Formula, Symmetry, Case, Method, Calculated Eg [eV], experimental value
aluminium oxyhydroxide (AlO(OH)), R3m, -, r2SCAN+rVV10, 6.69, -
CsCl-type CaPd, Pm-3m, -, optB88-vdW, 0.00, -
L12 scandium trialuminide, Pm-3m, "(111) face, thickness t = 7.1 Å", PBE, 0.00, -
GaBS3, P61, -, HSEsol, 2.68, -
boron nitride (BN), F-43m, pressure: 6 GPa, non-SCC DFTB (tight binding), 9.13, "BN (cubic, F-43m) at ambient pressure: band gap = 6.0 eV (uncertainty 0.5 eV, X-ray emission spectra)"
rock-salt SrSe, Fm-3m, -, WC, 2.05, "optical gap = 3.73 eV (NaCl type, 300 K, absorption edge)"
In7AlP2As6, Pm, pressure: 4 GPa, HSE03, 0.89, -
In2AlAs3, I-4m2, -, HSE06@PBE, 1.01, -